Calculations on orthorhombic SrAl2(PO4)2F2 [P2_12_12_1, No. 19] with DFT-r2SCAN yield a mean electron effective mass of 0.64 electron masses.

With DFT-r2SCAN, we obtain for monoclinic K2Pd(SCN)4 [P2_1/c, No. 14] a mean electron effective mass of 16.00 electron masses.

With r²SCAN+rVV10, we obtain for TlNpSn2Cl8 [P-1] a mean electron effective mass of 34.00 electron masses.

Calculations on tetragonal Cu9SbAs2S12 [I-42m, No. 121] with HSE06 + spin-orbit coupling yield a mean electron effective mass of 0.52 electron masses.

With DFT (LDA), we obtain for tetragonal BeCu2I4 [I-42m, No. 121] a mean electron effective mass of 0.19 electron masses.

Calculations on monoclinic ScVO4 [C2/m, No. 12] with DFT-r2SCAN yield a mean electron effective mass of 1.90 electron masses.

Calculations on tetragonal BaMg2F6 [P4/mmm, No. 123] with DFT-r2SCAN yield a mean electron effective mass of 0.60 electron masses.

With DFT-r2SCAN, we obtain for rhombohedral MgCdO2 [R-3m, No. 166] a mean electron effective mass of 0.26 electron masses.

With DFT-r2SCAN, we obtain for Rb3AuBr2 [Immm] (remark: doubtful) a mean electron effective mass of 0.67 electron masses.

With DFT-r2SCAN, we obtain for tetragonal ZnInAlS4 [I-4, No. 82] a mean electron effective mass of 0.29 electron masses.

Calculations on monoclinic P2S3 [P2_1/c, No. 14] with r²SCAN+D3(BJ) yield a mean electron effective mass of 1.08 electron masses.

Calculations on hexagonal Zn3SeTe2 [P6_3mc, No. 186] with SOGGA yield a mean electron effective mass of 0.10 electron masses.

Calculations on rhombohedral Ba2AuP [R-3m, No. 166] with r²SCAN+rVV10 yield a mean electron effective mass of 0.35 electron masses.

With DFT-r2SCAN, we obtain for rhombohedral MgAlInSnO6 [R3, No. 146] a mean electron effective mass of 0.29 electron masses.

Calculations on monoclinic Rb2AcUS4 [P2/m, No. 10] with r²SCAN+rVV10 yield a mean electron effective mass of 0.49 electron masses.

Calculations on CsNa2VSe4 [I-42m] with r²SCAN+rVV10 yield a mean electron effective mass of 1.20 electron masses.

With r²SCAN+rVV10, we obtain for Pd2AuF11 [Ibam] a mean electron effective mass of 9.00 electron masses.

Calculations on hexagonal Na3As [P6_3cm, No. 185] with DFT-r2SCAN yield a mean electron effective mass of 0.11 electron masses.

Calculations on orthorhombic Li3OsBr8 [C222, No. 21] with r²SCAN+rVV10 yield a mean electron effective mass of 2.80 electron masses.

Calculations on triclinic C9H5N [P-1, No. 2] (at 0.5 GPa) with r²SCAN+rVV10 (remark: doubtful) yield a mean electron effective mass of 2.13 electron masses.

Calculations on monoclinic POF [P2_1, No. 4] (under uniaxial strain of +1.2% in the [001] direction) with GLLB-SC yield a mean electron effective mass of 1.63 electron masses.

With rSCAN, we obtain for trigonal HfSn2S3Se3 [P3m1, No. 156] a mean electron effective mass of 0.45 electron masses.

Calculations on orthorhombic Ag2HgSiTe2Se2 [Fmm2, No. 42] with r²SCAN+rVV10 yield a mean electron effective mass of 0.10 electron masses.

Calculations on triclinic MgZnI3Br [P1, No. 1] with HSE06+D3(BJ) yield a mean electron effective mass of 0.33 electron masses.